CuFe2S3 (Pnma), neutral H interstitial, 24-atom cell by hybrid DFT (HSE06) (remark: doubtful: the cells may be in different spin or electronic states, so their differences needn't come from the stated change) → N(E) within ~0.4 eV of EF 0.128 states/eV per atom
Ba2Rh (P63mc, #186) by DFT (r2SCAN) → ρ0 × λ (∥ c) 20.43 10⁻¹⁶ Ω m²
Ca6Ag5Au (Cmmm, #65) by DFT (r2SCAN) → Ca-3d N(EF) per eV per Ca atom 0.86, Ag-4d N(EF) per eV per Ag atom 0.032, Au-5d N(EF) per eV per Au atom 0.049
Li2MnNpCl8 (P2/m, #10) by r2SCAN+U+rVV10 → spacing between the uppermost valence band and the next one of like spin 0.16 eV
Y2Cu3Si (R-3m, #166) by DFT (r2SCAN) → ΔEf -0.4 eV/atom
ScMgZr2O (P4/mmm) by DFT (r2SCAN) → C11 162 GPa, C12 104 GPa, C13 77.0 GPa, C33 173 GPa, C44 72.2 GPa, C66 40.6 GPa
K2HOCl (P21/m), -1% uniaxial strain along [001] by PBEsol+D3 → calculated band gap 4.0 eV
amorphous Ge36Se64 by r2SCAN+D3 (remark: a learned potential made the glass) → energy of formation (E_form) -0.183 eV/atom